{"compound": "CsH2PO4", "space_group": "P21", "system": "electrons", "method": "r2SCAN + spin-orbit coupling", "Seebeck coefficient at 600 K (doping 1e+18 per cm³) [μV/K]": -488, "Seebeck coefficient at 600 K (doping 1e+19 per cm³) [μV/K]": -293, "Seebeck coefficient at 600 K (doping 1e+20 per cm³) [μV/K]": -120}
{"compound": "cubic SnSc₃B", "space_group": "Pm3̄m", "system": "n-type carriers", "method": "r2SCAN + spin-orbit coupling", "remark": "The undoped crystal's own electrons and holes change the coefficient by 10 μV/K or more up to 10²¹ per cm³ at 300 K, up to 10²¹ at 600 K and up to 10²¹ at 900 K, and the second set's often at heavier doping and lower temperature too. Those values, of which some even have their sign reversed, hang on the overlap, and on giving electrons and holes the same relaxation time. r2SCAN can close a real gap. HSE06 gives these bands no gap", "Seebeck coefficient at 600 K (doping 1e+18 per cm³) [μV/K]": 37, "Seebeck coefficient at 600 K (doping 1e+19 per cm³) [μV/K]": 36, "Seebeck coefficient at 600 K (doping 1e+20 per cm³) [μV/K]": 33, "Seebeck coefficient at 600 K (doping 1e+21 per cm³) [μV/K]": -12}
{"compound": "molybdomenite (PbSeO₃)", "system": "n-type carriers", "method": "HSE06 + spin-orbit coupling", "Seebeck coefficient at 600 K (doping 1e+18 per cm³) [μV/K]": -541, "Seebeck coefficient at 600 K (doping 1e+19 per cm³) [μV/K]": -345, "Seebeck coefficient at 600 K (doping 1e+20 per cm³) [μV/K]": -163, "Seebeck coefficient at 600 K (doping 1e+21 per cm³) [μV/K]": -69}
{"compound": "RhSnTe", "space_group": "P21/c", "system": "holes", "method": "HSE06 + spin-orbit coupling", "Seebeck coefficient at 600 K (doping 1e+18 per cm³) [μV/K]": 447, "Seebeck coefficient at 600 K (doping 1e+19 per cm³) [μV/K]": 369, "Seebeck coefficient at 600 K (doping 1e+20 per cm³) [μV/K]": 210, "Seebeck coefficient at 600 K (doping 1e+21 per cm³) [μV/K]": 86}
{"compound": "monoclinic Ba₅TeS₄", "space_group": "C2/m", "system": "n-type carriers", "method": "HSE06 + spin-orbit coupling", "Seebeck coefficient at 600 K (doping 1e+18 per cm³) [μV/K]": -589, "Seebeck coefficient at 600 K (doping 1e+19 per cm³) [μV/K]": -391, "Seebeck coefficient at 600 K (doping 1e+20 per cm³) [μV/K]": -202, "Seebeck coefficient at 600 K (doping 1e+21 per cm³) [μV/K]": -56}
{"compound": "diaspore (AlO₂H)", "system": "p-type conduction", "method": "r2SCAN + spin-orbit coupling", "Seebeck coefficient at 600 K (doping 1e+18 per cm³) [μV/K]": 739, "Seebeck coefficient at 600 K (doping 1e+19 per cm³) [μV/K]": 541, "Seebeck coefficient at 600 K (doping 1e+20 per cm³) [μV/K]": 344, "Seebeck coefficient at 600 K (doping 1e+21 per cm³) [μV/K]": 163}
{"compound": "rhombohedral AgLi₂Ge", "space_group": "R3̄m", "system": "p-type conduction", "method": "HSE06 + spin-orbit coupling", "Seebeck coefficient at 600 K (doping 1e+18 per cm³) [μV/K]": 6, "Seebeck coefficient at 600 K (doping 1e+19 per cm³) [μV/K]": 6, "Seebeck coefficient at 600 K (doping 1e+20 per cm³) [μV/K]": 6, "Seebeck coefficient at 600 K (doping 1e+21 per cm³) [μV/K]": 5}
{"compound": "trigonal InGeO₃", "space_group": "P3̄1m", "system": "n-type carriers", "method": "r2SCAN + spin-orbit coupling", "Seebeck coefficient at 600 K (doping 1e+18 per cm³) [μV/K]": -412, "Seebeck coefficient at 600 K (doping 1e+19 per cm³) [μV/K]": -221, "Seebeck coefficient at 600 K (doping 1e+20 per cm³) [μV/K]": -75}
{"compound": "orthorhombic TaAlMg₂N₄", "space_group": "Pmn2₁", "system": "n-type carriers", "method": "HSE06 + spin-orbit coupling", "Seebeck coefficient at 600 K (doping 1e+18 per cm³) [μV/K]": -604, "Seebeck coefficient at 600 K (doping 1e+19 per cm³) [μV/K]": -407, "Seebeck coefficient at 600 K (doping 1e+20 per cm³) [μV/K]": -225, "Seebeck coefficient at 600 K (doping 1e+21 per cm³) [μV/K]": -94}
{"compound": "zincblende BeS", "system": "n-type carriers", "method": "r2SCAN + spin-orbit coupling", "Seebeck coefficient at 600 K (doping 1e+18 per cm³) [μV/K]": -561, "Seebeck coefficient at 600 K (doping 1e+19 per cm³) [μV/K]": -364, "Seebeck coefficient at 600 K (doping 1e+20 per cm³) [μV/K]": -178, "Seebeck coefficient at 600 K (doping 1e+21 per cm³) [μV/K]": -53}
{"compound": "monoclinic BaSCNCl", "space_group": "P2₁/m", "system": "p-type conduction", "method": "HSE06 + spin-orbit coupling", "Seebeck coefficient at 600 K (doping 1e+18 per cm³) [μV/K]": 766, "Seebeck coefficient at 600 K (doping 1e+19 per cm³) [μV/K]": 568, "Seebeck coefficient at 600 K (doping 1e+20 per cm³) [μV/K]": 371, "Seebeck coefficient at 600 K (doping 1e+21 per cm³) [μV/K]": 187}
{"compound": "monoclinic AuRbBr₃", "space_group": "C2/m", "system": "n-type carriers", "method": "HSE06 + spin-orbit coupling", "Seebeck coefficient at 600 K (doping 1e+18 per cm³) [μV/K]": -515, "Seebeck coefficient at 600 K (doping 1e+19 per cm³) [μV/K]": -318, "Seebeck coefficient at 600 K (doping 1e+20 per cm³) [μV/K]": -127, "Seebeck coefficient at 600 K (doping 1e+21 per cm³) [μV/K]": -41}
{"compound": "orthorhombic HfSrO₃", "space_group": "Pnma", "system": "n-type carriers", "method": "r2SCAN + spin-orbit coupling", "Seebeck coefficient at 600 K (doping 1e+18 per cm³) [μV/K]": -611, "Seebeck coefficient at 600 K (doping 1e+19 per cm³) [μV/K]": -414, "Seebeck coefficient at 600 K (doping 1e+20 per cm³) [μV/K]": -228, "Seebeck coefficient at 600 K (doping 1e+21 per cm³) [μV/K]": -93}
{"compound": "Zn5Te4Se", "space_group": "P3m1", "system": "electrons", "method": "HSE06 + spin-orbit coupling", "Seebeck coefficient at 600 K (doping 1e+18 per cm³) [μV/K]": -366, "Seebeck coefficient at 600 K (doping 1e+19 per cm³) [μV/K]": -174, "Seebeck coefficient at 600 K (doping 1e+20 per cm³) [μV/K]": -37}
{"compound": "bradleyite (Na₃MgCO₇P)", "system": "p-type conduction", "method": "r2SCAN + spin-orbit coupling", "remark": "The holes are so heavy that they may hop rather than move in bands, which the calculation assumes", "Seebeck coefficient at 600 K (doping 1e+18 per cm³) [μV/K]": 829, "Seebeck coefficient at 600 K (doping 1e+19 per cm³) [μV/K]": 631, "Seebeck coefficient at 600 K (doping 1e+20 per cm³) [μV/K]": 432, "Seebeck coefficient at 600 K (doping 1e+21 per cm³) [μV/K]": 234}
{"compound": "alpha-BaHfP₂O₈", "system": "n-type carriers", "method": "HSE06 + spin-orbit coupling", "Seebeck coefficient at 600 K (doping 1e+18 per cm³) [μV/K]": -674, "Seebeck coefficient at 600 K (doping 1e+19 per cm³) [μV/K]": -476, "Seebeck coefficient at 600 K (doping 1e+20 per cm³) [μV/K]": -286, "Seebeck coefficient at 600 K (doping 1e+21 per cm³) [μV/K]": -119}